Calculated properties

Calculations on Na2MnSiO4 (Pc) with DD-r2SCANH yield a computed largest energy gap near the Fermi level of 5.510 eV, a computed occupied-unoccupied gap of 5.510 eV and a maximum local spin moment of 4.308 Bohr magnetons. Calculations on delafossite copper aluminum oxide (R-3m) with r2SCAN meta-GGA yield a computed largest energy gap near the Fermi level of 2.245 eV and a computed occupied-unoccupied gap of 2.245 eV. With B3LYP, we obtain for a neutral vanadium-site vacancy (v(V)) (4-fold site) in V4MgO10 (P-1) (30-atom supercell) a computed largest energy gap near the Fermi level of 3.144 eV, a computed occupied-unoccupied gap of 3.144 eV, a M_tot per cell of 1 Bohr magnetons and a maximum local spin moment of 0.689 Bohr magnetons. Calculations on a neutral K-on-Cs antisite (site 3 of 3) in Cs3KAg2Sb2 (Pm) (32-atom cell) with r2SCAN+D3(BJ)-ATM yield a computed largest energy gap near the Fermi level of 1.346 eV and a computed occupied-unoccupied gap of 1.346 eV. Calculations on a neutral Zr vacancy in a sheet of ZrSeTe (36-atom cell) with HSE12s yield a computed largest energy gap near the Fermi level of 1.106 eV and a computed occupied-unoccupied gap of 1.106 eV. Calculations on Pt3HfS3Se5 (Cm) with HSE06+D3(BJ) yield a computed largest energy gap near the Fermi level of 0.757 eV and a computed occupied-unoccupied gap of 0.757 eV. Calculations on lead scandium tantalate (Pmm2) with PBE0 yield a computed largest energy gap near the Fermi level of 4.195 eV and a computed occupied-unoccupied gap of 4.195 eV. Calculations on Cd3Zn3Se5Te (P3m1) with AM05 yield a computed largest energy gap near the Fermi level of 0.566 eV and a computed occupied-unoccupied gap of 0.566 eV. With WC, we obtain for In2LaCsI6 (R3) a computed largest energy gap near the Fermi level of 1.985 eV and a computed occupied-unoccupied gap of 1.985 eV. Calculations on W substituting for Si in β-Y2Si2O7 (C2/m) (1 in 6) with MS1 yield a computed largest energy gap near the Fermi level of 3.813 eV and a computed occupied-unoccupied gap of 1.313 eV. With BEEF-vdW, we obtain for a Te dopant on a Ga site (Te(Ga)) in zinc-blende gallium nitride (substituted fraction x = 1/16) (remark: doubtful: the moment doesn't fit the electron count, so bands are partly filled on this k-mesh) a computed largest energy gap near the Fermi level of 0.947 eV and a computed occupied-unoccupied gap of 0.000 eV. Experimentally, undoped GaN (cubic, F-43m) has a band gap of 3.3 eV. With HSE06 hybrid DFT, we obtain for Cu substituting for Co (site 2 of 2) in Co3Se4O10Cl2 (C2/m) (1 in 6) (remark: doubtful) a computed largest energy gap near the Fermi level of 2.865 eV.